{"formula": "tetragonal NiPt5Cu4", "sg": "P4/mmm, No. 123", "xc": "DFT-r2SCAN", "energy above hull (E_hull) [meV atom⁻¹]": 19, "atomization energy per atom [eV per atom]": 5.02, "density of states at the Fermi energy [per eV per atom]": 0.68, "band-structure Sommerfeld coefficient γ_band [mJ/(mol K²)]": 16.0, "mass per unit volume [g/cc]": 15.95, "spin-orbit-corrected formation energy per atom [eV per atom]": -0.141}
{"formula": "niobium tin carbide MAX phase", "xc": "PBEsol + spin-orbit coupling", "superconducting pairing gap [meV]": 0.067, "London length λL [nm]": 43, "coherence length in the superconducting state [nm]": 1500, "Sommerfeld constant γ including the electron-phonon factor (1 + λ) [mJ/(K² mol of formula units)]": 5.6, "sum of the spin-up and spin-down DOS at the Fermi energy [per eV per atom]": 0.42, "intraband plasma frequency Ωp [eV]": 5.5, "lab value": "Sommerfeld coefficient 3.148 mJ/(mol K²) (MAX phase, low-temperature heat capacity)"}
{"formula": "hexagonal Pt3Rh", "sg": "P-6m2, No. 187", "case": "lattice fixed to that of Pt3Au", "xc": "PBEsol+DMFT", "coefficient of the T-linear term in the electronic heat capacity [mJ/(mol K²)]": 23.464}
{"formula": "Na3TcCl8", "sg": "C222", "xc": "r2SCAN+rVV10", "energy above hull (E_hull) [meV atom⁻¹]": 108, "atomization energy per atom [eV per atom]": 3.16, "density of states at the Fermi energy [per eV per atom]": 0.32, "band-structure Sommerfeld coefficient γ_band [mJ/(mol K²)]": 9.1, "mass per unit volume [g/cc]": 2.46}
{"formula": "tetragonal CeAlGeO", "sg": "P4/nmm, No. 129", "xc": "DFT-r2SCAN", "energy above hull (E_hull) [meV atom⁻¹]": 52, "atomization energy per atom [eV per atom]": 5.40, "density of states at the Fermi energy [per eV per atom]": 0.27, "band-structure Sommerfeld coefficient γ_band [mJ/(mol K²)]": 2.56, "mass per unit volume [g/cc]": 5.63}
{"formula": "tetragonal HfSiS", "sg": "P4/nmm, No. 129", "xc": "DFT-r2SCAN", "energy above hull (E_hull) [meV atom⁻¹]": 0.0, "atomization energy per atom [eV per atom]": 5.92, "density of states at the Fermi energy [per eV per atom]": 0.12, "band-structure Sommerfeld coefficient γ_band [mJ/(mol K²)]": 0.84, "mass per unit volume [g/cc]": 7.94, "spin-orbit-corrected formation energy per atom [eV per atom]": -1.258}
{"formula": "MgRuAl", "sg": "I4mm", "xc": "DFT-r2SCAN", "energy above hull (E_hull) [meV atom⁻¹]": 106, "atomization energy per atom [eV per atom]": 4.24, "density of states at the Fermi energy [per eV per atom]": 0.36, "band-structure Sommerfeld coefficient γ_band [mJ/(mol K²)]": 2.55, "mass per unit volume [g/cc]": 5.48}
{"formula": "rhombohedral Sc2GeSe", "sg": "R-3m, No. 166", "xc": "DFT-r2SCAN", "constant-volume heat capacity at 50 K [J/(mol K)]": 21.6, "constant-volume heat capacity at 100 K [J/(mol K)]": 60.0, "constant-volume heat capacity at 200 K [J/(mol K)]": 86.8, "constant-volume heat capacity at 298 K [J/(mol K)]": 93.6, "constant-volume heat capacity at 600 K [J/(mol K)]": 98.0, "constant-volume heat capacity at 1000 K [J/(mol K)]": 99.2}
{"formula": "tetragonal Au2TiAl", "sg": "P4/mmm, No. 123", "xc": "DFT-r2SCAN", "energy above hull (E_hull) [meV atom⁻¹]": 63, "atomization energy per atom [eV per atom]": 4.22, "density of states at the Fermi energy [per eV per atom]": 0.47, "band-structure Sommerfeld coefficient γ_band [mJ/(mol K²)]": 4.44, "mass per unit volume [g/cc]": 11.81, "spin-orbit-corrected formation energy per atom [eV per atom]": -0.470}
{"formula": "trigonal RuPt", "sg": "P-3m1, No. 164", "xc": "PBEsol+DMFT", "coefficient of the T-linear term in the electronic heat capacity [mJ/(mol K²)]": 7.688}
{"formula": "orthorhombic ZnSiN2", "sg": "Pna21", "xc": "DFT-r2SCAN", "equilibrium volume at 300 K [A^3/atom]": 10.37, "ρ(300 K) [g/cc]": 4.86, "static bulk modulus B0 [GPa]": 214, "0 K bulk modulus [GPa]": 208, "300 K bulk modulus [GPa]": 207, "isobaric heat capacity at 300 K [J/(mol K)]": 63.6}
{"formula": "orthorhombic CdBeTe2", "sg": "Pmc2_1, No. 26", "xc": "r2SCAN+rVV10", "constant-volume heat capacity at 50 K [J/(mol K)]": 38.8, "constant-volume heat capacity at 100 K [J/(mol K)]": 63.2, "constant-volume heat capacity at 200 K [J/(mol K)]": 83.2, "constant-volume heat capacity at 298 K [J/(mol K)]": 91.2, "constant-volume heat capacity at 600 K [J/(mol K)]": 97.2, "constant-volume heat capacity at 1000 K [J/(mol K)]": 98.8}
{"formula": "orthorhombic CaPbTi2O6", "sg": "Amm2, No. 38", "xc": "DFT-r2SCAN", "softest optical mode frequency at q = 0 (negative if unstable) [1/cm]": 79.71, "heat capacity at 300 K under constant pressure [J/(mol K)]": 196.1, "S at 298.15 K [J/(mol K)]": 210.3}
{"formula": "rhombohedral Rb2Pt2Cd", "sg": "R-3m, No. 166", "xc": "r2SCAN+rVV10", "energy above hull (E_hull) [meV atom⁻¹]": 74, "atomization energy per atom [eV per atom]": 3.20, "density of states at the Fermi energy [per eV per atom]": 0.53, "band-structure Sommerfeld coefficient γ_band [mJ/(mol K²)]": 6.25, "mass per unit volume [g/cc]": 5.67, "spin-orbit-corrected formation energy per atom [eV per atom]": -0.129}
{"formula": "tetragonal Fe3Co5", "sg": "P4/mmm, No. 123", "xc": "DFT-r2SCAN", "energy above hull (E_hull) [meV atom⁻¹]": 17, "atomization energy per atom [eV per atom]": 4.85, "density of states at the Fermi energy [per eV per atom]": 0.76, "band-structure Sommerfeld coefficient γ_band [mJ/(mol K²)]": 14.32, "mass per unit volume [g/cc]": 8.49}
{"formula": "monoclinic BaSi7N10", "sg": "Pc, No. 7", "xc": "DFT-r2SCAN", "vibrational entropy S_vib at T = 50 K [J/(mol K)]": 14, "vibrational entropy S_vib at T = 100 K [J/(mol K)]": 47, "vibrational entropy S_vib at T = 200 K [J/(mol K)]": 130, "vibrational entropy S_vib at T = 298 K [J/(mol K)]": 214, "vibrational entropy S_vib at T = 600 K [J/(mol K)]": 436, "vibrational entropy S_vib at T = 1000 K [J/(mol K)]": 639}
{"formula": "antiperovskite Mg3BiN", "xc": "DFT-r2SCAN", "vibrational entropy S_vib at T = 50 K [J/(mol K)]": 11.0, "vibrational entropy S_vib at T = 100 K [J/(mol K)]": 38.5, "vibrational entropy S_vib at T = 200 K [J/(mol K)]": 92.5, "vibrational entropy S_vib at T = 298 K [J/(mol K)]": 133.5, "vibrational entropy S_vib at T = 600 K [J/(mol K)]": 215.0, "vibrational entropy S_vib at T = 1000 K [J/(mol K)]": 277.5}
{"formula": "amorphous B45N45H10 (at.%, 3.070 g/cc)", "xc": "r2SCAN+rVV10", "remark": "a learned potential made the glass; the glass is under strong stress", "vibrational entropy S_vib at 300 K [k_B per atom]": 0.559, "zero-point energy [meV atom⁻¹]": 169}
{"formula": "hexagonal TiCuGe", "sg": "P-62m, No. 189", "xc": "DFT-r2SCAN", "energy above hull (E_hull) [meV atom⁻¹]": 25, "atomization energy per atom [eV per atom]": 4.61, "density of states at the Fermi energy [per eV per atom]": 0.06, "band-structure Sommerfeld coefficient γ_band [mJ/(mol K²)]": 0.42, "mass per unit volume [g/cc]": 7.03}
{"formula": "tetragonal UOs2Si2", "sg": "I4/mmm, No. 139", "xc": "DFT-r2SCAN", "constant-volume heat capacity at 50 K [J/(mol K)]": 33.5, "constant-volume heat capacity at 100 K [J/(mol K)]": 65.0, "constant-volume heat capacity at 200 K [J/(mol K)]": 97.5, "constant-volume heat capacity at 298 K [J/(mol K)]": 110.5, "constant-volume heat capacity at 600 K [J/(mol K)]": 120.5, "constant-volume heat capacity at 1000 K [J/(mol K)]": 123.0}
{"formula": "hexagonal ZnHf3N2", "sg": "P6_3/mmc, No. 194", "xc": "DFT-r2SCAN", "energy above hull (E_hull) [meV atom⁻¹]": 104, "atomization energy per atom [eV per atom]": 6.31, "density of states at the Fermi energy [per eV per atom]": 0.53, "band-structure Sommerfeld coefficient γ_band [mJ/(mol K²)]": 7.56, "mass per unit volume [g/cc]": 12.29, "spin-orbit-corrected formation energy per atom [eV per atom]": -1.290}
{"formula": "ScBe5", "sg": "P6/mmm", "xc": "DFT-r2SCAN", "energy above hull (E_hull) [meV atom⁻¹]": 0.0, "atomization energy per atom [eV per atom]": 4.05, "density of states at the Fermi energy [per eV per atom]": 0.24, "band-structure Sommerfeld coefficient γ_band [mJ/(mol K²)]": 3.36, "mass per unit volume [g/cc]": 2.39, "lab value": "density 2.381 g/cm³ (X-ray density)"}
{"formula": "Ce10S19", "sg": "P42/n", "xc": "DFT-r2SCAN", "energy above hull (E_hull) [meV atom⁻¹]": 9, "atomization energy per atom [eV per atom]": 5.43, "density of states at the Fermi energy [per eV per atom]": 0.05, "band-structure Sommerfeld coefficient γ_band [mJ/(mol K²)]": 3.2, "mass per unit volume [g/cc]": 5.03}
{"formula": "1T-VSe2", "sg": "P-3m1", "case": "+3% shear strain between [1-100] and [11-20]", "xc": "PBEsol+DMFT", "coefficient of the T-linear term in the electronic heat capacity [mJ/(mol K²)]": 12.120}
{"formula": "MgZnSe2", "sg": "Pna21", "xc": "r2SCAN+rVV10", "vibrational entropy S_vib at T = 50 K [J/(mol K)]": 18.0, "vibrational entropy S_vib at T = 100 K [J/(mol K)]": 49.6, "vibrational entropy S_vib at T = 200 K [J/(mol K)]": 101.2, "vibrational entropy S_vib at T = 298 K [J/(mol K)]": 137.2, "vibrational entropy S_vib at T = 600 K [J/(mol K)]": 204.4, "vibrational entropy S_vib at T = 1000 K [J/(mol K)]": 254.8}
{"formula": "cubic Cu3CoS4", "sg": "P-43m, No. 215", "xc": "DFT-r2SCAN", "energy above hull (E_hull) [meV atom⁻¹]": 107, "atomization energy per atom [eV per atom]": 3.80, "density of states at the Fermi energy [per eV per atom]": 0.43, "band-structure Sommerfeld coefficient γ_band [mJ/(mol K²)]": 8.16, "mass per unit volume [g/cc]": 4.27}
{"formula": "β-MnTe2O5", "xc": "r2SCAN+U", "ρ(300 K) [g/cc]": 5.16, "static bulk modulus B0 [GPa]": 60, "0 K bulk modulus [GPa]": 58, "300 K bulk modulus [GPa]": 57, "isobaric heat capacity at 300 K [J/(mol K)]": 160.8, "mass-specific heat capacity at 300 K [J/(g K)]": 0.413}
{"formula": "BiIrTe", "sg": "P213", "xc": "DFT-r2SCAN", "vibrational entropy S_vib at T = 50 K [J/(mol K)]": 12.9, "vibrational entropy S_vib at T = 100 K [J/(mol K)]": 42.3, "vibrational entropy S_vib at T = 200 K [J/(mol K)]": 86.1, "vibrational entropy S_vib at T = 298 K [J/(mol K)]": 114.3, "vibrational entropy S_vib at T = 600 K [J/(mol K)]": 165.6, "vibrational entropy S_vib at T = 1000 K [J/(mol K)]": 203.7}
{"formula": "rhombohedral ScAl(BO3)2", "sg": "R-3, No. 148", "xc": "r2SCAN, quasi-harmonic to first order, at constant pressure, with the electrons' part, if any", "r2SCAN isobaric heat capacity at 300 K [J/(mol K)]": 149}
{"formula": "hexagonal DyMgAg", "sg": "P-62m, No. 189", "xc": "DFT-r2SCAN", "energy above hull (E_hull) [meV atom⁻¹]": 0.0, "density of states at the Fermi energy [per eV per atom]": 0.75, "band-structure Sommerfeld coefficient γ_band [mJ/(mol K²)]": 5.31, "mass per unit volume [g/cc]": 7.03}
{"formula": "FePdP", "sg": "P4/nmm", "xc": "PBEsol+DMFT", "coefficient of the T-linear term in the electronic heat capacity [mJ/(mol K²)]": 12.426}
{"formula": "Rh6Sn5B2", "sg": "P-62m", "xc": "DFT-r2SCAN", "energy above hull (E_hull) [meV atom⁻¹]": 0.0, "atomization energy per atom [eV per atom]": 5.19, "density of states at the Fermi energy [per eV per atom]": 0.25, "band-structure Sommerfeld coefficient γ_band [mJ/(mol K²)]": 7.7, "mass per unit volume [g/cc]": 9.71, "spin-orbit-corrected formation energy per atom [eV per atom]": -0.465}